{"compound": "ytterbium tin germanide (Yb₂SnGe₂)", "space_group": "P4/mbm", "method": "DFT (r2SCAN)", "elastic stiffness constant C11 [GPa]": 91.3, "elastic stiffness constant C12 [GPa]": 54.9, "elastic stiffness constant C13 [GPa]": 29.6, "elastic stiffness constant C33 [GPa]": 119, "elastic stiffness constant C44 [GPa]": 39.0, "elastic stiffness constant C66 [GPa]": 29.5}
{"compound": "Ca-La-In compound Ca₃LaIn₂", "space_group": "Pmc2₁", "method": "DFT (r2SCAN)", "elastic stiffness constant C11 [GPa]": 67.6, "elastic stiffness constant C12 [GPa]": 20.5, "elastic stiffness constant C13 [GPa]": 25.0, "elastic stiffness constant C22 [GPa]": 64.8, "elastic stiffness constant C23 [GPa]": 19.0, "elastic stiffness constant C33 [GPa]": 35.1}
{"compound": "Sr-Rh-Al compound SrRh₂Al₁₀", "space_group": "Cmcm", "method": "DFT (r2SCAN)", "elastic stiffness constant C44 [GPa]": 76.5, "elastic stiffness constant C55 [GPa]": 80.0, "elastic stiffness constant C66 [GPa]": 71.1}
{"compound": "C₇H₅BrN₂", "space_group": "P2₁/c", "method": "r2SCAN+rVV10", "elastic stiffness constant C44 [GPa]": 12.1, "elastic stiffness constant C55 [GPa]": 5.8, "elastic stiffness constant C66 [GPa]": 4.6, "elastic stiffness constant C15 [GPa]": 3.1, "elastic stiffness constant C25 [GPa]": -1.2, "elastic stiffness constant C35 [GPa]": 0.9}
{"compound": "WTeBr₉", "space_group": "P2₁/m", "method": "r2SCAN+U+rVV10", "elastic stiffness constant C11 [GPa]": 22.7, "elastic stiffness constant C12 [GPa]": 6.0, "elastic stiffness constant C13 [GPa]": 5.0, "elastic stiffness constant C22 [GPa]": 23.6, "elastic stiffness constant C23 [GPa]": 5.0, "elastic stiffness constant C33 [GPa]": 29.0}
{"compound": "Sr2CdAsP", "space_group": "Cmc21", "method": "r2SCAN+rVV10", "elastic stiffness constant C44 [GPa]": 25.1, "elastic stiffness constant C55 [GPa]": 37.6, "elastic stiffness constant C66 [GPa]": 37.2}
{"compound": "C₈H₁₄N₂O₉Sr", "space_group": "C2/c", "method": "r2SCAN+rVV10", "elastic stiffness constant C44 [GPa]": 5.3, "elastic stiffness constant C55 [GPa]": 3.0, "elastic stiffness constant C66 [GPa]": 15.8, "elastic stiffness constant C15 [GPa]": 2.6, "elastic stiffness constant C25 [GPa]": 3.4, "elastic stiffness constant C35 [GPa]": 1.5}
{"compound": "barium tin phosphide (Ba₆Sn₂P)", "space_group": "P2₁/c", "method": "DFT (r2SCAN)", "elastic stiffness constant C44 [GPa]": 12.4, "elastic stiffness constant C55 [GPa]": 9.9, "elastic stiffness constant C66 [GPa]": 11.8, "elastic stiffness constant C15 [GPa]": -0.3, "elastic stiffness constant C25 [GPa]": 0.4, "elastic stiffness constant C35 [GPa]": 0.9}
{"compound": "bismuth sulfide (BiS₂)", "space_group": "C2/m", "method": "r2SCAN+rVV10", "elastic stiffness constant C46 [GPa]": 0.8}
{"compound": "Ti-V-Mo compound Ti₂V₂Mo", "space_group": "C2/m", "method": "DFT (r2SCAN)", "elastic stiffness constant C44 [GPa]": 20.7, "elastic stiffness constant C55 [GPa]": 49.2, "elastic stiffness constant C66 [GPa]": 45.4, "elastic stiffness constant C35 [GPa]": 15.8}
{"compound": "copper magnesium oxide (CuMgO₂)", "space_group": "I4₁/amd", "method": "DFT (r2SCAN)", "elastic stiffness constant C11 [GPa]": 393, "elastic stiffness constant C12 [GPa]": 139, "elastic stiffness constant C13 [GPa]": 97.2, "elastic stiffness constant C33 [GPa]": 137, "elastic stiffness constant C44 [GPa]": 78.4, "elastic stiffness constant C66 [GPa]": 145}
{"compound": "RhZnIn2", "space_group": "P63/mmc", "method": "DFT (r2SCAN)", "elastic stiffness constant C11 [GPa]": 179, "elastic stiffness constant C12 [GPa]": 107, "elastic stiffness constant C13 [GPa]": 63.5, "elastic stiffness constant C33 [GPa]": 203, "elastic stiffness constant C44 [GPa]": 44.8}
{"compound": "V-Mo-Pd compound VMoPd₄", "space_group": "Pmmm", "method": "DFT (r2SCAN)", "elastic stiffness constant C44 [GPa]": 124, "elastic stiffness constant C55 [GPa]": 54.9, "elastic stiffness constant C66 [GPa]": 130}
{"compound": "Zn", "space_group": "C2/m", "method": "DFT (r2SCAN)", "elastic stiffness constant C44 [GPa]": 81.4, "elastic stiffness constant C55 [GPa]": 36.6, "elastic stiffness constant C66 [GPa]": 40.6, "elastic stiffness constant C15 [GPa]": 17.2, "elastic stiffness constant C25 [GPa]": -6.3, "elastic stiffness constant C35 [GPa]": 16.2}
{"compound": "Ca₂SiS₄", "space_group": "P2₁", "method": "DFT (r2SCAN)", "elastic stiffness constant C46 [GPa]": -0.7}
{"compound": "terbium cobalt germanide (Tb₃Co₂Ge₄)", "space_group": "C2/m", "method": "DFT (r2SCAN)", "elastic stiffness constant C44 [GPa]": 53.6, "elastic stiffness constant C55 [GPa]": 53.0, "elastic stiffness constant C66 [GPa]": 80.2, "elastic stiffness constant C15 [GPa]": 10.5, "elastic stiffness constant C25 [GPa]": 9.0, "elastic stiffness constant C35 [GPa]": -16.3}
{"compound": "C₂H₆Br₂SSe", "space_group": "P2₁/c", "method": "r2SCAN+rVV10", "elastic stiffness constant C46 [GPa]": -0.4}
{"compound": "Pr₂SiO₄Te", "space_group": "Pbcm", "method": "DFT (r2SCAN)", "elastic stiffness constant C11 [GPa]": 220, "elastic stiffness constant C12 [GPa]": 88.0, "elastic stiffness constant C13 [GPa]": 67.3, "elastic stiffness constant C22 [GPa]": 172, "elastic stiffness constant C23 [GPa]": 71.0, "elastic stiffness constant C33 [GPa]": 185}
{"compound": "alpha-UB₂C", "method": "DFT (r2SCAN)", "elastic stiffness constant C44 [GPa]": 116, "elastic stiffness constant C55 [GPa]": 181, "elastic stiffness constant C66 [GPa]": 145}
{"compound": "C₁₆H₁₄CdO₇", "space_group": "P1̄", "method": "r2SCAN+rVV10", "elastic stiffness constant C24 [GPa]": 1.3, "elastic stiffness constant C25 [GPa]": -2.3, "elastic stiffness constant C26 [GPa]": 1.4, "elastic stiffness constant C34 [GPa]": 2.7, "elastic stiffness constant C35 [GPa]": -44.9, "elastic stiffness constant C36 [GPa]": 1.5}
{"compound": "Ba2Cu(BO3)2", "space_group": "C2/m", "method": "DFT (r2SCAN)", "elastic stiffness constant C46 [GPa]": -5.7}
{"compound": "hafnium zirconium carbide (Hf₂ZrC₃)", "space_group": "Pnma", "method": "DFT (r2SCAN)", "elastic stiffness constant C11 [GPa]": 486, "elastic stiffness constant C12 [GPa]": 109, "elastic stiffness constant C13 [GPa]": 126, "elastic stiffness constant C22 [GPa]": 506, "elastic stiffness constant C23 [GPa]": 109, "elastic stiffness constant C33 [GPa]": 487}
{"compound": "PtRh2Te6", "space_group": "P-31m", "method": "r2SCAN+rVV10", "elastic stiffness constant C11 [GPa]": 128, "elastic stiffness constant C12 [GPa]": 60.9, "elastic stiffness constant C13 [GPa]": 34.5, "elastic stiffness constant C33 [GPa]": 65.6, "elastic stiffness constant C44 [GPa]": 24.8, "elastic stiffness constant C15 [GPa]": 6.8}
{"compound": "lanthanum ruthenium iridium boride (LaRuIrB₂)", "space_group": "I4̄m2", "method": "DFT (r2SCAN)", "elastic stiffness constant C11 [GPa]": 332, "elastic stiffness constant C12 [GPa]": 108, "elastic stiffness constant C13 [GPa]": 54.6, "elastic stiffness constant C33 [GPa]": 181, "elastic stiffness constant C44 [GPa]": 39.1, "elastic stiffness constant C66 [GPa]": 155}